With r2SCAN meta-GGA, we obtain for a-Mo40N5W55 (remark: a learned potential made the glass; some cells are partly ordered; this method failed its lab check) a total thermal conductivity at 100 K of 2.34 W m-1 K-1, a total thermal conductivity at 150 K of 3.34 W m-1 K-1, a total thermal conductivity at 200 K of 4.31 W m-1 K-1, a total thermal conductivity at 250 K of 5.26 W m-1 K-1, a total thermal conductivity at 400 K of 8.11 W m-1 K-1 and a total thermal conductivity at 500 K of 10.0 W m-1 K-1.
Calculations on Sc2O2S (space group P-3m1, trigonal) with DFT-LDA (remark: doubtful: it includes the strain energy of another functional's geometry) yield a ΔEf of -3.37 eV/atom. In experiments on Sc2O2S (hexagonal, P63/mmc), the formation enthalpy is -1828 kJ/mol, or -3.789 eV/atom (298 K).
With r2SCAN+rVV10 shifted to the HSE06 gap, we obtain for K2YbMgP2 (space group P-4m2) a n∞ of 2.49, an ion-clamped dielectric constant of 6.22, an index of refraction at 589 nm of 2.78, a long-wavelength birefringence of 0.144, a birefringence Δn at 589 nm of 0.165 and a photon energy at which the direct absorption coefficient reaches 1 μm⁻¹ of 1.63 eV.
With r2SCAN+rVV10, we obtain for InAsSe3 (space group Cmc21, orthorhombic) a monolayer electron affinity of 4.48 eV, a layer height h from lowest to highest nucleus of 6.64 Å, a center-to-center distance between adjacent layers in the bulk of 9.71 Å and a shortest interlayer contact of 3.70 Å.
With r2SCAN+rVV10 with HSE06 band edges, we obtain for NaRhO2 (10-14) with a magnesium fluoride (110) overlayer a valence band offset (MgF2 relative to NaRhO2) of -4.87 eV and a conduction band offset (MgF2 relative to NaRhO2) of 1.51 eV.
Calculations on Al2CaS4 (space group Cccm, orthorhombic) (calculated at 300 K) with r2SCAN meta-GGA yield a median phonon group velocity (heat-carrying modes, minimum-κ direction) of 2.1 km/s and a median relaxation time τ of the heat carriers in the most thermally resistive direction of 4.4 ps.
With r2SCAN+U, we obtain for O3-CrLiO2 a density of states effective mass for electrons of 11 m₀, a Nc at 300 K of 9.4e+20 cm⁻³, a spacing of the two lowest conduction bands in the spin channel of the CBM of 0.00 eV, a hole mass of 3.7 m₀, a density of states effective mass of holes of 5.0 m₀ and a VB effective density of states at 300 K of 2.8e+20 cm⁻³.
With r2SCAN+U, we obtain for Ti2FeMnO6 (space group P1, triclinic) a stiffness matrix element C24 of 9.2 GPa, a stiffness matrix element C25 of -1.3 GPa, a stiffness matrix element C26 of 0.6 GPa, a stiffness matrix element C34 of 0.7 GPa, a stiffness matrix element C35 of -9.2 GPa and a stiffness matrix element C36 of 0.3 GPa.
Calculations on Pt4MgCa2Ge3 (space group P-4m2, tetragonal) with r2SCAN meta-GGA yield an imaginary part of the interband dielectric function at 0.5 eV of 91, an imaginary part of the interband dielectric function at 0.75 eV of 44, an imaginary part of the interband dielectric function at 1 eV of 25, an imaginary part of the interband dielectric function at 1.25 eV of 23, an imaginary part of the interband dielectric function at 1.5 eV of 20 and an imaginary part of the interband dielectric function at 2 eV of 10.
Calculations on AmSF (space group P4/nmm) with r2SCAN meta-GGA yield a ΔEf of -2.90 eV/atom.
Calculations on tetragonal SiS2 (space group I-42d) with rev-vdW-DF2 yield a lowest q = 0 optical phonon frequency ν_opt (minus sign if imaginary) of 125.4 cm-1, a lattice thermal conductivity at 300 K, averaged over x, y and z of 12.05 W m-1 K-1, a lattice contribution to the thermal conductivity normal to the c axis at 300 K of 10.51 W m-1 K-1, a κL along the c axis at 300 K of 15.15 W m-1 K-1 and an isotopically pure lattice thermal conductivity κ_pure at 300 K, averaged over x, y and z of 12.27 W m-1 K-1.
Calculations on a crystalline Mo3Ti gate electrode on a-ZrO2 with r2SCAN meta-GGA (remark: a learned potential made the glass; this method failed its lab check) yield a metal gate effective work function of 3.935 eV.